First-principles data

crystal & symmetry & functional & reflectance (450 nm) [%] & reflectance (550 nm) [%] & reflectance (633 nm) [%] & reflectance (650 nm) [%] \\
\hline
monoclinic La2Mg3Cu2Al & Cm, #8 & DFT (r2SCAN) & 66 & 67 & 64 & 65 \\
Y3Pt2Ga7 & Cmmm & DFT (r2SCAN) & 53 & 58 & 61 & 62 \\
monoclinic SrNiPdBi2 & P2_1/m, #11 & DFT (r2SCAN) & 35 & 36 & 54 & 56 \\
orthorhombic Sr2Au & Pnma, #62 & DFT (r2SCAN) & 56 & 69 & 65 & 65 \\